With r²SCAN, we obtain for SrCoOSe (space group P6₃mc, no. 186) a conventional cell volume of 160.2 Å³ and a number of formula units Z of 2.